{"compound": "Sc2MgRh4In", "space_group": "P4/mmm, no. 123", "method": "r2SCAN", "bulk resistivity at room temperature [micro-ohm cm]": 7.7}
{"compound": "dyscrasite (Ag3Sb)", "space_group": "Pmm2, no. 25", "method": "PBEsol + SOC", "bulk resistivity at room temperature [micro-ohm cm]": 19.0, "lab value": "Ag3Sb (phase not stated): resistivity 108 μΩ cm"}
{"compound": "HfTi3N4", "space_group": "Cmmm, no. 65", "method": "r2SCAN", "bulk resistivity at room temperature [micro-ohm cm]": 22.0}
{"compound": "VWCN", "space_group": "P3m1, no. 156", "method": "r2SCAN", "remark": "doubtful", "bulk resistivity at room temperature [micro-ohm cm]": 25.3}